Computed values

1. ZrTi3N4 (space group Imma, orthorhombic): DFT-PBEsol conventional cell volume 321.1 Å³, number of formula units Z 4
2. HfVS4 (space group P-4m2): DFT-PBEsol conventional cell volume 108.0 Å³, number of atoms in the cell 6, volume per atom 18.00 Å³